Calculated properties

At the r²SCAN level, tetragonal Sc4SbTe3 in I4/mmm shows a density of 5.56 g/cm³, an energy above competing phases of 52 meV/atom, a cohesive energy of 4.44 eV/atom and a states at Fermi level of 0.58 per eV per atom.
As measured, Pb3Mn3(TeO6)(PO4)2 (trigonal) has a density of 6.029 g/cm³ (calculated from X-ray cell). At the r²SCAN level, langasite-type Pb3Mn3(TeO6)(PO4)2 shows a density of 5.95 g/cm³, an energy above competing phases of 55 meV/atom and a cohesive energy of 4.81 eV/atom.
At the r²SCAN level, triclinic CsRb3KBaMg8Ga8(NO)F48·2H2O in P1 shows a density of 3.53 g/cm³ and a cohesive energy of 4.43 eV/atom.
According to r²SCAN+rVV10, cubic In4Bi3Sb in P-43m has a density of 6.77 g/cm³, an energy above competing phases of 3 meV/atom, a cohesive energy of 2.70 eV/atom and a states at Fermi level of 0.01 per eV per atom.
According to r²SCAN+rVV10, rhombohedral Ba2La2As3 in R-3m has a density of 4.96 g/cm³, an energy above competing phases of 56 meV/atom, a cohesive energy of 4.64 eV/atom and a states at Fermi level of 0.25 per eV per atom.
According to r²SCAN, monoclinic MgGa2SiO6 in P21/c has a density of 4.66 g/cm³ and a cohesive energy of 5.47 eV/atom.
At the r²SCAN+rVV10 level, amorphous Ge–Te–Se (30 at.% Ge, 28 at.% Te and 42 at.% Se) (remark: a learned potential made the glass) shows a density of 4.71 g/cm³.
At the r²SCAN level, orthorhombic Cu24Al7Sb in Imm2 shows a density of 7.72 g/cm³, an energy above competing phases of 21 meV/atom, a cohesive energy of 3.94 eV/atom and a states at Fermi level of 0.30 per eV per atom.
According to r²SCAN, CaY2Mg5 in I4/mmm has a density of 2.61 g/cm³.
At the r²SCAN level, Fe–Ni–B glass (51 at.% Fe, 34 at.% Ni and 15 at.% B) (remark: a learned potential made the glass) shows a density of 7.84 g/cm³.
At the r²SCAN level, Co–Nb–Ta–Zr glass (83 at.% Co, 6 at.% Nb, 6 at.% Ta and 5 at.% Zr) (remark: a learned potential made the glass) shows a density of 9.488 g/cm³ and a formation energy of 0.045 eV/atom.
According to r²SCAN+rVV10, amorphous SiZrAlON (29.2 at.% Si, 7 at.% Zr, 2.7 at.% Al, 30.6 at.% O and 30.6 at.% N) (remark: a learned potential made the glass) has a density of 3.411 g/cm³, a Young's modulus of 159.839 GPa, a mean coordination of the cations of 4.359, a mean bond length of 1.823 Å and a formation energy of -2.074 eV/atom.
Experimentally, As2Te3 (C2/m) has a cohesive energy of 2.64 eV per atom (heats of formation). Experimentally, As2Te3 (monoclinic, C2/m) has a density of 6.25 g/cm³. At the r²SCAN+rVV10 level, trigonal As2Te3 in P-3m1 shows a density of 6.19 g/cm³, an energy above competing phases of 19 meV/atom and a cohesive energy of 2.71 eV/atom.
According to r²SCAN+U, rhombohedral In3WO6 in R3 has a density of 7.98 g/cm³, an energy above competing phases of 94 meV/atom and a states at Fermi level of 0.02 per eV per atom.
According to r²SCAN+rVV10, monoclinic Ga(CO3)F in P21 has a density of 4.34 g/cm³, an energy above competing phases of 25 meV/atom and a cohesive energy of 5.28 eV/atom.
According to r²SCAN+rVV10, amorphous Hf66Zr34 oxide (remark: a learned potential made the glass) has a density of 8.01 g/cm³.
At the r²SCAN level, cubic V2MoOs in Fm-3m shows a density of 11.63 g/cm³, an energy above competing phases of -44 meV/atom, a cohesive energy of 6.14 eV/atom and a states at Fermi level of 0.33 per eV per atom.
According to r²SCAN+rVV10, trigonal Cu6AsP2 in P-3m1 has a density of 6.90 g/cm³, a cohesive energy of 3.96 eV/atom and a states at Fermi level of 0.386 per eV per atom.
At the r²SCAN level, tetragonal Cs2NiCl5 in P4/mmm shows a density of 3.20 g/cm³, an energy above competing phases of 13 meV/atom and a cohesive energy of 3.15 eV/atom.
At the r²SCAN+rVV10 level, orthorhombic HgGaS2Cl in Pmn21 shows a density of 5.02 g/cm³ and a cohesive energy of 2.96 eV/atom.
According to GGA-PBEsol, orthorhombic Hg3BeSe2Te2 in Pmm2 has a density of 7.576 g/cm³, a mean distance to the nearest neighbour of 2.529 Å, a lattice constant a of 4.244 Å, a lattice constant b of 8.644 Å, a lattice constant c of 6.118 Å and a mean distance from the Be site to its 4 nearest neighbours of 2.400 Å.
According to r²SCAN, ScBi2FeO6 in R-3 has a density of 7.749 g/cm³, a mean distance to the nearest neighbour of 2.119 Å, a lattice constant a of 5.662 Å, a lattice constant c of 14.23 Å and a mean distance from the Sc site to its 6 nearest neighbours of 2.109 Å.
According to r²SCAN, orthorhombic Tb3PSe2 in Immm has a density of 7.77 g/cm³, an energy above competing phases of 3 meV/atom and a states at Fermi level of 0.35 per eV per atom.
According to r²SCAN+rVV10, amorphous yttrium aluminum hafnium oxide (Al/(Y+Al+Hf) = 0.35, Hf/(Y+Al+Hf) = 0.25) (remark: a learned potential made the glass) has a density of 5.737 g/cm³, a Young's modulus of 133.801 GPa, a mean coordination of the cations of 5.719, a mean bond length of 2.111 Å and a formation energy of -3.620 eV/atom.